We ran r2SCAN on Na<sub>2</sub>BaZn (space group P4mm, tetragonal) and found that its calculated electronic band gap is 0.00 eV.

When Ac<sub>4</sub>Mn (space group P-3m1, trigonal) is calculated with r2SCAN, the density ρ is 7.70 g/cm³, the E<sub>coh</sub> is 3.33 eV per atom and the DOS(E<sub>F</sub>) is 0.863 per eV per atom.

We ran PET-OMat-S (machine-learned potential) on InAuPdSb (space group P3m1, trigonal) and found that its E<sub>form</sub> is -0.32 eV per atom.

We ran r2SCAN on Li<sub>2</sub>HfSe<sub>3</sub> (space group C2/m, monoclinic) and found that its calculated electronic band gap is 1.62 eV.

When KLaCu<sub>2</sub>Sb<sub>2</sub> (space group P-3m1, trigonal) is calculated with LDA, the density ρ is 6.02 g/cm³ and the DOS(E<sub>F</sub>) is 0.203 per eV per atom.

We ran PBE+D3(BJ) on a sheet of γ-InSe (space group R3m) (1 layer) and found that its cleavage energy is 0.30 J/m2.

We ran r2SCAN+U on RbCuFeF<sub>7</sub> (space group C2, monoclinic) and found that its density ρ is 3.78 g/cm³ and its formation energy ΔE<sub>cp</sub> relative to the most competing phases is 11 meV/atom.

We ran r2SCAN+rVV10 on TiPO<sub>3</sub>F<sub>3</sub> (space group P2<sub>1</sub>/m, monoclinic) (no spin) and found that its volume per atom is 14.1 Å³/atom.